Computed values

We ran r2SCAN meta-GGA on cubic ZrPdCuIn in F-43m and found that its PDOS(EF) of zirconium 4d orbitals per eV per atom of Zr is 0.79, its PDOS(EF) of palladium 4d orbitals per eV per atom of Pd is 0.15, its PDOS(EF) of copper 3d orbitals per eV per atom of Cu is 0.14, its PDOS(EF) of indium 5s orbitals per eV per atom of In is 0.013 and its PDOS(EF) of indium 5p orbitals per eV per atom of In is 0.26.
When cubic TiRhIrIn in F-43m is calculated with r2SCAN meta-GGA, the PDOS(EF) of titanium 3d orbitals per eV per atom of Ti is 0.61, the PDOS(EF) of rhodium 4d orbitals per eV per atom of Rh is 0.64, the PDOS(EF) of iridium 5d orbitals per eV per atom of Ir is 0.49, the PDOS(EF) of indium 5s orbitals per eV per atom of In is 0.021 and the PDOS(EF) of indium 5p orbitals per eV per atom of In is 0.19.
We ran r2SCAN meta-GGA on orthorhombic Pd7Cu2Au3 in Fmmm and found that its PDOS(EF) of palladium 4d orbitals per eV per atom of Pd is 0.80, its PDOS(EF) of copper 3d orbitals per eV per atom of Cu is 0.14 and its PDOS(EF) of gold 5d orbitals per eV per atom of Au is 0.18.
When FrKTe4 in P4/mmm is calculated with r2SCAN+rVV10, the PDOS(EF) of tellurium 5s orbitals per eV per atom of Te is 0.023 and the PDOS(EF) of tellurium 5p orbitals per eV per atom of Te is 0.37.
When cubic HoPt3 in Pm-3m is calculated with r2SCAN meta-GGA, the PDOS(EF) of holmium 5d orbitals per eV per atom of Ho is 0.25 and the PDOS(EF) of platinum 5d orbitals per eV per atom of Pt is 0.76.
We ran r2SCAN meta-GGA on LaRuIrP2 in I-4m2 and found that its PDOS(EF) of lanthanum 5d orbitals per eV per atom of La is 0.50, its PDOS(EF) of lanthanum 4f orbitals per eV per atom of La is 0.12, its PDOS(EF) of ruthenium 4d orbitals per eV per atom of Ru is 0.32, its PDOS(EF) of iridium 5d orbitals per eV per atom of Ir is 0.20 and its PDOS(EF) of phosphorus 3p orbitals per eV per atom of P is 0.16.
We ran r2SCAN meta-GGA on rhombohedral Sr3Pt7Sn2 in R-3m and found that its PDOS(EF) of strontium 4d orbitals per eV per atom of Sr is 0.21, its PDOS(EF) of platinum 5d orbitals per eV per atom of Pt is 0.26, its PDOS(EF) of tin 5s orbitals per eV per atom of Sn is 0.037 and its PDOS(EF) of tin 5p orbitals per eV per atom of Sn is 0.34.
We ran r2SCAN meta-GGA on BaRhIrB2 in I-4m2 and found that its PDOS(EF) of barium 5d orbitals per eV per atom of Ba is 0.30, its PDOS(EF) of rhodium 4d orbitals per eV per atom of Rh is 0.21, its PDOS(EF) of iridium 5d orbitals per eV per atom of Ir is 0.15 and its PDOS(EF) of boron 2p orbitals per eV per atom of B is 0.16.
When tetragonal CaRuAs2 in P4/nmm is calculated with r2SCAN meta-GGA, the PDOS(EF) of calcium 3d orbitals per eV per atom of Ca is 0.18, the PDOS(EF) of ruthenium 4d orbitals per eV per atom of Ru is 0.78, the PDOS(EF) of arsenic 4s orbitals per eV per atom of As is 0.009 and the PDOS(EF) of arsenic 4p orbitals per eV per atom of As is 0.23.
We ran r2SCAN+rVV10 on rhombohedral niobium ditelluride (NbTe2) in R-3m and found that its PDOS(EF) of niobium 4d orbitals per eV per atom of Nb is 0.73, its PDOS(EF) of tellurium 5s orbitals per eV per atom of Te is 0.009 and its PDOS(EF) of tellurium 5p orbitals per eV per atom of Te is 0.16.
When orthorhombic Pr3Pd6Sb5 in Pmmn is calculated with r2SCAN meta-GGA, the PDOS(EF) of praseodymium 5d orbitals per eV per atom of Pr is 0.60, the PDOS(EF) of palladium 4d orbitals per eV per atom of Pd is 0.26, the PDOS(EF) of antimony 5s orbitals per eV per atom of Sb is 0.028 and the PDOS(EF) of antimony 5p orbitals per eV per atom of Sb is 0.41.
We ran r2SCAN meta-GGA on orthorhombic Sr2NiSi3 in Pmm2 and found that its PDOS(EF) of strontium 4d orbitals per eV per atom of Sr is 0.30, its PDOS(EF) of nickel 3d orbitals per eV per atom of Ni is 0.51 and its PDOS(EF) of silicon 3p orbitals per eV per atom of Si is 0.27.
We ran r2SCAN+rVV10 on monoclinic TiTaTe4 in P2/m and found that its PDOS(EF) of titanium 3d orbitals per eV per atom of Ti is 1.25, its PDOS(EF) of tantalum 5d orbitals per eV per atom of Ta is 1.08, its PDOS(EF) of tellurium 5s orbitals per eV per atom of Te is 0.006 and its PDOS(EF) of tellurium 5p orbitals per eV per atom of Te is 0.18.
When Rb2IrBr2Cl4 in I4/mmm is calculated with r2SCAN+rVV10, the PDOS(EF) of iridium 5d orbitals per eV per atom of Ir is 2.87, the PDOS(EF) of bromine 4p orbitals per eV per atom of Br is 0.46 and the PDOS(EF) of chlorine 3p orbitals per eV per atom of Cl is 0.32.
When cubic Y4Co7Si6 in Im-3m is calculated with r2SCAN meta-GGA, the PDOS(EF) of yttrium 4d orbitals per eV per atom of Y is 0.53, the PDOS(EF) of cobalt 3d orbitals per eV per atom of Co is 0.70 and the PDOS(EF) of silicon 3p orbitals per eV per atom of Si is 0.35.
When cubic AgMn4S8 in F-43m is calculated with r2SCAN meta-GGA, the PDOS(EF) of silver 4d orbitals per eV per atom of Ag is 0.067, the PDOS(EF) of manganese 3d orbitals per eV per atom of Mn is 0.37 and the PDOS(EF) of sulfur 3p orbitals per eV per atom of S is 0.31.
We ran r2SCAN meta-GGA on trigonal Sc2NiPt3Ga2 in P3m1 and found that its PDOS(EF) of scandium 3d orbitals per eV per atom of Sc is 0.73, its PDOS(EF) of nickel 3d orbitals per eV per atom of Ni is 0.54, its PDOS(EF) of platinum 5d orbitals per eV per atom of Pt is 0.22, its PDOS(EF) of gallium 4s orbitals per eV per atom of Ga is 0.039 and its PDOS(EF) of gallium 4p orbitals per eV per atom of Ga is 0.75.
When trigonal LaAuSb in P3m1 is calculated with r2SCAN+rVV10, the PDOS(EF) of lanthanum 5d orbitals per eV per atom of La is 1.12, the PDOS(EF) of lanthanum 4f orbitals per eV per atom of La is 0.098, the PDOS(EF) of gold 5d orbitals per eV per atom of Au is 0.092, the PDOS(EF) of antimony 5s orbitals per eV per atom of Sb is 0.013 and the PDOS(EF) of antimony 5p orbitals per eV per atom of Sb is 0.19.
When monoclinic CoPdSe4 in P2/m is calculated with r2SCAN+rVV10, the PDOS(EF) of cobalt 3d orbitals per eV per atom of Co is 0.34, the PDOS(EF) of palladium 4d orbitals per eV per atom of Pd is 0.13 and the PDOS(EF) of selenium 4p orbitals per eV per atom of Se is 0.26.
When C14 CaAl2 in P63/mmc is calculated with r2SCAN meta-GGA, the PDOS(EF) of calcium 3d orbitals per eV per atom of Ca is 0.41 and the PDOS(EF) of aluminum 3p orbitals per eV per atom of Al is 0.34.
We ran r2SCAN meta-GGA on hexagonal Zr4AlPN2 in P-6m2 and found that its PDOS(EF) of zirconium 4d orbitals per eV per atom of Zr is 0.44, its PDOS(EF) of aluminum 3p orbitals per eV per atom of Al is 0.22, its PDOS(EF) of phosphorus 3p orbitals per eV per atom of P is 0.059 and its PDOS(EF) of nitrogen 2p orbitals per eV per atom of N is 0.053.
We ran r2SCAN meta-GGA on tetragonal Cu5GaAl2 in I4/mmm and found that its PDOS(EF) of copper 3d orbitals per eV per atom of Cu is 0.063, its PDOS(EF) of gallium 4s orbitals per eV per atom of Ga is 0.045, its PDOS(EF) of gallium 4p orbitals per eV per atom of Ga is 0.31 and its PDOS(EF) of aluminum 3p orbitals per eV per atom of Al is 0.22.
We ran r2SCAN meta-GGA on monoclinic Cu2GaSe3 in Cc and found that its PDOS(EF) of copper 3d orbitals per eV per atom of Cu is 0.55, its PDOS(EF) of gallium 4s orbitals per eV per atom of Ga is 0.011, its PDOS(EF) of gallium 4p orbitals per eV per atom of Ga is 0.045 and its PDOS(EF) of selenium 4p orbitals per eV per atom of Se is 0.52.
We ran r2SCAN+rVV10 on Ba2SrAs in R3m and found that its PDOS(EF) of barium 5d orbitals per eV per atom of Ba is 0.23, its PDOS(EF) of strontium 4d orbitals per eV per atom of Sr is 0.52, its PDOS(EF) of arsenic 4s orbitals per eV per atom of As is 0.020 and its PDOS(EF) of arsenic 4p orbitals per eV per atom of As is 0.071.